First-principles data

(0001) BeNi3Sc2 surface in R-3m, no spin by r2SCAN -> specific surface energy 1.9 J/m^2
(110) Sn4Ni2Co surface in C2/m, 7.6 Å film by HSEsol+SOC (remark: doubtful: it includes the strain energy of another functional's geometry) -> specific surface energy 1.4 J/m^2
Nb2Co12P7 in P-6, (11-20) surface by r2SCAN -> specific surface energy 2.3 J/m^2
BaMgF4 in Cmc21, (010) surface, ending in F over F and Ba by r2SCAN -> specific surface energy 0.4 J/m^2
(103) Ga3Ag surface in Pmm2 by r²SCAN+rVV10 -> specific surface energy 0.8 J/m^2
(001) Ni4ScP3 surface in Pnma by r2SCAN -> specific surface energy 1.4 J/m^2
(10-11) benitoite-type BaSi4O9 surface by r2SCAN (remark: perhaps lowered by a distortion) -> specific surface energy 1.6 J/m^2
Sr4SiAs4 in P-43n, (100) surface by r²SCAN+rVV10 (remark: may be polar) -> specific surface energy 0.7 J/m^2
(0001) GaNi2 surface in P6_3/mmc, no spin by r2SCAN -> specific surface energy 1.8 J/m^2
(100) AlCuLi2 surface in Pmmm by PBEsol -> specific surface energy 0.7 J/m^2
(010) CdMg2S2Se surface in Cmc2_1, 7.1 Å film by HSE06 -> specific surface energy 0.5 J/m^2
KAg2NbSe4 in Ama2, (140) surface by r²SCAN+rVV10 -> specific surface energy 0.2 J/m^2
(230) In2ZnGeN4 surface in Pmn2_1 by r2SCAN -> specific surface energy 1.5 J/m^2
(100) Ga4ZnMg3 surface in Immm, 4.5 Å film by PBEsol -> specific surface energy 0.7 J/m^2
(11-20) Ga2Au2HfLa surface in P-6m2, 4.4 Å film by HSE12s (remark: doubtful: it includes the strain energy of another functional's geometry) -> specific surface energy 1.4 J/m^2
RbSn2Br5 in I4/mcm, (102) surface, ending in Sn over Br by r²SCAN+rVV10 -> specific surface energy 0.2 J/m^2
(100) PdSbO4 surface in I4_1md by r²SCAN+rVV10 -> specific surface energy 1.1 J/m^2
(01-18) Ti4C3O surface in R-3m by r2SCAN -> specific surface energy 1.7 J/m^2
(001) Fe2Mn surface in Fmmm, 6.0 Å film by MEAM (force field) -> specific surface energy 2.3 J/m^2
(114) Ag3La5 surface in I4/mcm by r2SCAN -> specific surface energy 0.8 J/m^2
TeClF5 in P1, (-111) surface by r²SCAN+rVV10 -> specific surface energy 0.1 J/m^2
(105) BiLa2O2 surface in Cmme by r2SCAN -> specific surface energy 0.9 J/m^2
HgZn2In4Se9 in C2, (10-3) surface by r²SCAN+rVV10 -> specific surface energy 0.6 J/m^2
(112) Cr2MoNd3B12 surface in C2/m by r2SCAN -> specific surface energy 2.5 J/m^2